Task: estimate the r²SCAN result for CrPd3Au (C2/c).
Answer: ρ 12.3 g/cm³

Q: What does GGA-PBEsol give for Ti2InC (P63/mmc)?
A: The formation energy per atom is -0.77 eV atom⁻¹.

Q: What does HSE give for chalcopyrite BeGeAs2?
A: The calculated VBM–CBM gap is 1.28 eV.

Task: estimate the r²SCAN result for ordered MnCo2Si0.5Ge0.5 (P4/mmm) (1:1 superlattice).
Answer: density of states within about 0.4 eV of the Fermi energy 0.331 states/eV per atom, near-E_F spin polarization 73.92 %, maximum atom-resolved spin moment 3.283 μ_B and orbital magnetic moment of the most magnetic element 0.011 μ_B

Q: What does r2SCAN+U give for Rb2MnF5 (P4/mmm)?
A: The bulk modulus K is 25 GPa.

Q: What does r2SCAN+U+rVV10 shifted to the HSE06 gap give for Ag2MnSnCl6 (R-3)?
A: The RI at 589 nm (polarization ⊥ c) is 2.09 and the n (E ∥ c, λ = 589 nm) is 2.11.

Q: What does r²SCAN give for Mg2Pd5Sb2 (P4/mmm)?
A: The absorptive part of the interband relative permittivity at 3 eV is 9.7 and the absorptive part of the interband relative permittivity at 5 eV is 4.8.

Q: What does r2SCAN + spin-orbit coupling give for Fe4CoIr7 (P-3m1)?
A: The Co orbital magnetic moment (spin quantization axis along c) is 0.104 μ_B.

Task: estimate the r2SCAN+U result for RaYCuFeO5 (P4mm).
Answer: separation of the two highest valence bands in the VBM spin channel 0.76 eV

Task: estimate the r²SCAN result for CaRh2Ge2 (I4/mmm).
Answer: phonon energy at which the cumulative resistivity at 77 K reaches 50% of its total 14 meV

Task: estimate the r²SCAN result for ScAg2Sn (Cmcm).
Answer: ρ 7.68 g/cm³, formation energy with respect to competing phases 34 meV/atom, energy of cohesion 3.60 eV atom⁻¹ and DOS(E_F) 0.29 per eV per atom

Task: estimate the PET-OMat-S (machine-learned potential) result for Ca8Co (Fm-3m).
Answer: atomic volume 37.9 Å^3/atom

Q: What does r²SCAN give for CaNi4GeP2 (P4/mmm)?
A: The CIE L* is 74, the CIELAB red-green coordinate a* is -2, the CIELAB b* (+ yellow, − blue) is 8 and the chroma in the CIE L*a*b* colour space is 8.

Q: What does AFQMC give for tausonite (strontium titanium oxide)?
A: The bulk modulus K is 192 GPa.
Experimentally, it has a bulk modulus of 174 GPa.

Task: estimate the HSE result for Mg5ZnSe3Te3 (P3m1).
Answer: calculated VBM–CBM gap 2.54 eV

Q: What does r2SCAN+rVV10 give for F-43m CdS(100)/Fm-3m PbS(100)?
A: The ideal work of separation is 0.635 J/m^2, the d_min (film–substrate) is 2.62 Å and the potential step due to the interface dipole is 0.356 eV.